crystalline ZrAlC2 on amorphous HfO2 with 7 O/nm² between them by r2SCAN (remark: a learned potential made the glass) => work function of the parted electrode 5.158 eV